wurtzite MgS (P63mc) by r²SCAN -> unit cell volume 90.72 Å³, number of atoms in the cell 4
SrBi₃ (Pm3̄m, No. 221) by r2SCAN+rVV10 -> unit cell volume 126.4 Å³, number of formula units Z 1